Calculated properties

NbSe$_3$Ta (P2$_1$/m); DFT-r2SCAN; cell volume: 205.8 Å³; number of atoms in the cell: 10
LiScSi (P4/nmm); DFT-r2SCAN; cell volume (Z = 2): 105.7 Å³
Ba$_3$OSi (Pm-3m); MACE-MPA-0 (machine-learned potential); cell volume: 155.5 Å³; number of atoms in the cell: 5
CoRuSc$_4$ (I422); SevenNet-l3i5 (machine-learned potential); cell volume (12 atoms): 236.4 Å³; volume per atom: 19.70 Å³
osbornite (titanium nitride); DFT-PBE; cell volume (Z = 4): 76.83 Å³
Ag$_2$Au$_3$In$_2$Sb$_3$ (Pm); DFT-r2SCAN; cell volume (Z = 1): 232.2 Å³
HoNbO3 (Pma2); r2SCAN+U; cell volume: 251.0 Å³; number of formula units Z: 4
MgO$_2$Zn (R-3m); DFT-PBEsol; cell volume (hexagonal axes): 228.8 Å³; number of formula units Z: 6; volume per atom: 9.533 Å³
Ag$_4$Co$_3$Sr$_2$ (Fmmm); MACE-MPA-0 (machine-learned potential) (remark: not the ground state); cell volume (Z = 4): 700.3 Å³; volume per atom: 19.45 Å³
AgHg$_3$ (Pm-3m); DFT-r2SCAN; cell volume: 87.56 Å³; number of atoms in the cell: 4
PbSe$_2$Te$_2$Zn$_3$ (Amm2); PET-MAD-S 1.6 (machine-learned potential); cell volume: 450.8 Å³; number of atoms in the cell: 16
Al$_3$Rh (P6$_3$/mmc); TPSS; cell volume: 122.3 Å³; number of formula units Z: 2
Cu$_2$FeO$_4$V (P-1); r2SCAN+U; cell volume: 181.6 Å³; number of atoms in the cell: 16
PoSe$_2$ (C2/m); r2SCAN+D3(BJ); cell volume: 175.8 Å³; number of formula units Z: 2
ScAlO$_3$ (scandium aluminate) (Cm); MACE-MPA-0 (machine-learned potential); cell volume (20 atoms): 228.5 Å³
GeSSb$_2$Te$_3$ (R3m); rev-vdW-DF2; cell volume (hexagonal axes): 609.2 Å³; number of atoms in the cell: 21